{"formula": "La₂Cu₂Ge₃(1 1 2) slab", "sg": "Cmcm, orthorhombic", "xc": "r2SCAN meta-GGA", "remark": "on (112), nearest to Ge and La", "barrier to splitting adsorbed NH3 in r2SCAN [eV]": 1.03, "barrier to splitting gaseous NH3 in r2SCAN [eV]": 0.15, "energy of NH3's fragments side by side in r2SCAN [eV]": -0.93, "transition-state energy for splitting NH3 in r2SCAN [eV]": 0.15}